BrI5K2Th in Cm; r²SCAN+D3(BJ); mean distance from I to its 3 nearest neighbours 3.354 Å; mean distance from Br to its 3 nearest neighbours 3.141 Å